According to DFT (PBEsol), the (001) surface of Y3Fe4Ga4 (I-43m) (10.9 Å film) (remark: doubtful) has a net moment of 0.2 μB/atom.
At the r2SCAN and r2SCAN+rVV10 level, W$_2$MoSe$_4$S$_2$ (P3m1) (remark: signs depend on the cell's orientation) shows an electrons' part of the Pockels coefficient (r33) of 0.87 pm/V, an electrons' part of the Pockels coefficient (r22) of 0.12 pm/V, an electrons' part of the Pockels coefficient (r51) of -0.10 pm/V and an electrons' part of the Pockels coefficient (r13) of -0.04 pm/V.
According to DFT (r2SCAN), the BaSr$_2$MgSi$_2$O$_8$(11-20) surface (P-3m1) has a surface energy of 1.1 J/m2.
According to r2SCAN with HSE06 band edges, the Si(111)/CrGe interface has an electron barrier of 0.203 eV and a hole barrier of 0.915 eV.